Computed values

PBEsol gives Sc2LiAgSe4 (space group Ima2, orthorhombic) a conventional cell volume (Z = 4) of 662.3 Å³. HSE06 predicts that Ba2Ni2Pd2Sb3 (space group I-4m2) has a unit cell volume of 438.3 Å³ and a number of atoms in the cell of 18. AM05 predicts that WC-type ZrSe has a cell volume (Z = 1) of 38.77 Å³ and a volume per atom of 19.39 Å³. HSE06 predicts that CsNa4Cl5 (space group Immm, orthorhombic) has a unit cell volume of 549.2 Å³, a number of atoms in the cell of 20 and a volume per atom of 27.46 Å³. SevenNet-l3i5+D3(BJ) (machine-learned potential) gives YInSb2S8 (space group C2/m, monoclinic) (remark: doubtful: it relaxed to a cell whose proportions differ from the given one's by over 8%) a volume of the conventional unit cell (Z = 2) of 528.0 Å³. r²SCAN gives AgSn2As3 (space group Cc, monoclinic) a unit-cell volume of 666.3 Å³ and a number of atoms in the cell of 24. HSE06 predicts that nickel monoboride (space group Pnma, orthorhombic) has a conventional cell volume (8 atoms) of 62.91 Å³ and a volume per atom of 7.863 Å³. MS-B86bl predicts that HfZr3Ag2 (space group P4mm, tetragonal) has a unit cell volume of 126.1 Å³ and a number of atoms in the cell of 6.